With r²SCAN+rVV10, we obtain for CdSiSb2 [I-42d, no. 122] (temp. 600 K) a 3rd-order/2nd-order force ratio in percent for thermal displacements with classical statistics of 26, a 4ph percentage of the scattering rate of heat-carrying modes of 31 and a wave-like tunneling share of κ_L in percent of 4.

With r2SCAN, we obtain for ullmannite-type IrBiSe (temp. 300 K) a 3rd-order/2nd-order force ratio in percent for thermal displacements with classical statistics of 13, a 4ph percentage of the scattering rate of heat-carrying modes of 3 and a wave-like tunneling share of κ_L in percent of 1.

Calculations on beta-TiBr3 (temp. 300 K) with r²SCAN+U+rVV10 yield a 3rd-order/2nd-order force ratio in percent for thermal displacements with classical statistics of 19, a 4ph percentage of the scattering rate of heat-carrying modes of 24 and a wave-like tunneling share of κ_L in percent of 2.

With r²SCAN+rVV10, we obtain for LaRbSeS [R3m, no. 160] (temp. 600 K) a 3rd-order/2nd-order force ratio in percent for thermal displacements with classical statistics of 29, a 4ph percentage of the scattering rate of heat-carrying modes of 17 and a wave-like tunneling share of κ_L in percent of 6.

Calculations on AlMgGd3S7 [P6_3, no. 173] (temp. 600 K) with r2SCAN yield a 3rd-order/2nd-order force ratio in percent for thermal displacements with classical statistics of 24, a 4ph percentage of the scattering rate of heat-carrying modes of 11 and a wave-like tunneling share of κ_L in percent of 25.

Calculations on GeSb2Se4 [R3m] (at 300 K) with r²SCAN+rVV10 yield a 3rd-order/2nd-order force ratio in percent for thermal displacements with classical statistics of 19, a 4ph percentage of the scattering rate of heat-carrying modes of 9 and a wave-like tunneling share of κ_L in percent of 19.

Calculations on Zn2GeS4 [I-42m, no. 121] (temp. 600 K) with r2SCAN yield a 3rd-order/2nd-order force ratio in percent for thermal displacements with classical statistics of 25, a 4ph percentage of the scattering rate of heat-carrying modes of 18 and a wave-like tunneling share of κ_L in percent of 2.

With r2SCAN, we obtain for SnSr2S3F2 [Pnma, no. 62] (temp. 300 K) a 3rd-order/2nd-order force ratio in percent for thermal displacements with classical statistics of 20, a 4ph percentage of the scattering rate of heat-carrying modes of 7 and a wave-like tunneling share of κ_L in percent of 12.

Calculations on Cr3Zn2O8 [P6_3mc, no. 186] (temp. 300 K) with r²SCAN+U yield a 3rd-order/2nd-order force ratio in percent for thermal displacements with classical statistics of 15, a 4ph percentage of the scattering rate of heat-carrying modes of 5 and a wave-like tunneling share of κ_L in percent of 6.

With r²SCAN+U, we obtain for Ca3Cr2Ti3O12 [Ia-3d] (at 600 K) a 3rd-order/2nd-order force ratio in percent for thermal displacements with classical statistics of 21, a 4ph percentage of the scattering rate of heat-carrying modes of 8 and a wave-like tunneling share of κ_L in percent of 39.

Calculations on Ba3(PO4)2 [R-3m] (at 600 K) with r2SCAN yield a 3rd-order/2nd-order force ratio in percent for thermal displacements with classical statistics of 21, a 4ph percentage of the scattering rate of heat-carrying modes of 29 and a wave-like tunneling share of κ_L in percent of 33.

With r²SCAN+U, we obtain for NbCrCa2O6 [P2_1/c, no. 14] (temp. 300 K) a 3rd-order/2nd-order force ratio in percent for thermal displacements with classical statistics of 14, a 4ph percentage of the scattering rate of heat-carrying modes of 8 and a wave-like tunneling share of κ_L in percent of 8.

Calculations on Cu2AgF6 [C2/m, no. 12] (temp. 300 K) with r2SCAN yield a 3rd-order/2nd-order force ratio in percent for thermal displacements with classical statistics of 24, a 4ph percentage of the scattering rate of heat-carrying modes of 11 and a wave-like tunneling share of κ_L in percent of 21.

Calculations on SnCdCu2Se2S2 [C2, no. 5] (temp. 300 K) with r2SCAN yield a 3rd-order/2nd-order force ratio in percent for thermal displacements with classical statistics of 23, a 4ph percentage of the scattering rate of heat-carrying modes of 16 and a wave-like tunneling share of κ_L in percent of 2.

With r2SCAN, we obtain for TiPO4F [C2/c, no. 15] (temp. 600 K) a 3rd-order/2nd-order force ratio in percent for thermal displacements with classical statistics of 19, a 4ph percentage of the scattering rate of heat-carrying modes of 21 and a wave-like tunneling share of κ_L in percent of 22.

Calculations on PbNa4Ge2S6 [C2, no. 5] (temp. 300 K) with r2SCAN yield a 3rd-order/2nd-order force ratio in percent for thermal displacements with classical statistics of 20, a 4ph percentage of the scattering rate of heat-carrying modes of 12 and a wave-like tunneling share of κ_L in percent of 28.

Calculations on MoGa2O6 [P4_2/mnm, no. 136] (temp. 300 K) with r2SCAN yield a 3rd-order/2nd-order force ratio in percent for thermal displacements with classical statistics of 15.

With r2SCAN, we obtain for SrGaTaO5 [C2/c] (at 300 K) a 3rd-order/2nd-order force ratio in percent for thermal displacements with classical statistics of 16, a 4ph percentage of the scattering rate of heat-carrying modes of 10 and a wave-like tunneling share of κ_L in percent of 11.

Calculations on BaP15 [P-1, no. 2] (temp. 600 K) with r²SCAN+rVV10 yield a 3rd-order/2nd-order force ratio in percent for thermal displacements with classical statistics of 25, a 4ph percentage of the scattering rate of heat-carrying modes of 10 and a wave-like tunneling share of κ_L in percent of 15.

Calculations on α-Mg3N2 (temp. 600 K) with r2SCAN yield a 3rd-order/2nd-order force ratio in percent for thermal displacements with classical statistics of 20, a 4ph percentage of the scattering rate of heat-carrying modes of 4 and a wave-like tunneling share of κ_L in percent of 19.

Calculations on MoPt2-type Pt2W (temp. 600 K) with r2SCAN yield a 3rd-order/2nd-order force ratio in percent for thermal displacements with classical statistics of 20, a 4ph percentage of the scattering rate of heat-carrying modes of 25 and a wave-like tunneling share of κ_L in percent of 2.

Calculations on Ta2O5 [Pmmn, no. 59] (temp. 600 K) with r2SCAN yield a 3rd-order/2nd-order force ratio in percent for thermal displacements with classical statistics of 20, a 4ph percentage of the scattering rate of heat-carrying modes of 17 and a wave-like tunneling share of κ_L in percent of 14.

With r²SCAN+rVV10, we obtain for RhOF [Pmmn, no. 59] (temp. 300 K) a 3rd-order/2nd-order force ratio in percent for thermal displacements with classical statistics of 14, a 4ph percentage of the scattering rate of heat-carrying modes of 12 and a wave-like tunneling share of κ_L in percent of 0.00.

Calculations on CrCaB3O7 [Cmme, no. 67] (temp. 600 K) with r²SCAN+U yield a 3rd-order/2nd-order force ratio in percent for thermal displacements with classical statistics of 15, a 4ph percentage of the scattering rate of heat-carrying modes of 19 and a wave-like tunneling share of κ_L in percent of 19.